{"formula": "AgFr2F4", "sg": "Cmce, No. 64", "xc": "r2SCAN", "hole effective density of states (Nv) at room temperature [cm^-3]": 5.9e+19, "E(VB) − E(VB−1) in the spin channel of the valence-band maximum [eV]": 0.18, "absolute energy difference between the majority- and minority-spin VBMs [eV]": 0.53}
{"formula": "C4H14N2O10S2V", "sg": "P-1, No. 2", "xc": "r²SCAN+U+rVV10", "hole effective density of states (Nv) at room temperature [cm^-3]": 5.7e+20, "E(VB) − E(VB−1) in the spin channel of the valence-band maximum [eV]": 0.00, "absolute energy difference between the majority- and minority-spin VBMs [eV]": 1.33}
{"formula": "TlEuC2O6", "sg": "C2/c, No. 15", "xc": "r2SCAN", "hole effective density of states (Nv) at room temperature [cm^-3]": 8.8e+19, "E(VB) − E(VB−1) in the spin channel of the valence-band maximum [eV]": 0.09, "absolute energy difference between the majority- and minority-spin VBMs [eV]": 0.20}
{"formula": "RuMnBaO6", "sg": "P312, No. 149", "xc": "r²SCAN+U", "hole effective density of states (Nv) at room temperature [cm^-3]": 3.5e+19, "E(VB) − E(VB−1) in the spin channel of the valence-band maximum [eV]": 0.51, "absolute energy difference between the majority- and minority-spin VBMs [eV]": 0.65}
{"formula": "ReY6O12", "sg": "R-3, No. 148", "xc": "r2SCAN", "hole effective density of states (Nv) at room temperature [cm^-3]": 1.2e+21, "E(VB) − E(VB−1) in the spin channel of the valence-band maximum [eV]": 1.83, "absolute energy difference between the majority- and minority-spin VBMs [eV]": 1.89}
{"formula": "HfCr2MnS6", "sg": "R3, No. 146", "xc": "r2SCAN", "hole effective density of states (Nv) at room temperature [cm^-3]": 2.1e+20, "E(VB) − E(VB−1) in the spin channel of the valence-band maximum [eV]": 0.00, "absolute energy difference between the majority- and minority-spin VBMs [eV]": 0.51}
{"formula": "Dy2CuGe4O12", "sg": "P-1", "xc": "r2SCAN", "hole effective density of states (Nv) at room temperature [cm^-3]": 2e+20, "E(VB) − E(VB−1) in the spin channel of the valence-band maximum [eV]": 0.45, "absolute energy difference between the majority- and minority-spin VBMs [eV]": 0.21}
{"formula": "double perovskite MnNiDy2O6", "xc": "r²SCAN+U", "hole effective density of states (Nv) at room temperature [cm^-3]": 6.7e+19, "E(VB) − E(VB−1) in the spin channel of the valence-band maximum [eV]": 0.00, "absolute energy difference between the majority- and minority-spin VBMs [eV]": 0.41}
{"formula": "Mn5CsS8", "sg": "P1, No. 1", "xc": "r2SCAN", "hole effective density of states (Nv) at room temperature [cm^-3]": 9.5e+19, "E(VB) − E(VB−1) in the spin channel of the valence-band maximum [eV]": 0.06, "absolute energy difference between the majority- and minority-spin VBMs [eV]": 0.17}
{"formula": "C32H28Co3N6O10", "sg": "P-1, No. 2", "xc": "r²SCAN+rVV10", "hole effective density of states (Nv) at room temperature [cm^-3]": 8.9e+20, "E(VB) − E(VB−1) in the spin channel of the valence-band maximum [eV]": 0.21, "absolute energy difference between the majority- and minority-spin VBMs [eV]": 0.24}